RbLiNpBr<sub>5</sub> [C2/c, no. 15] was studied in r²SCAN+U, where its ΔE<sub>hull</sub> equals 42 meV/atom and its density equals 4.06 g/cm3.
SrPdGa<sub>6</sub> [P4/mmm, no. 123] was studied in r2SCAN, where its resistivity × MFP, worst axis equals 34.3 ×10⁻¹⁶ Ω m².
Within r2SCAN, the TmMoO<sub>4</sub>(130) surface [C2/c, no. 15] is found to have a surface energy σ of 1.15 J m⁻².
Within r2SCAN, La<sub>2</sub>Co<sub>9</sub>Si [Immm, no. 71] is found to have an average volume per atom of 14.7 Å³/atom.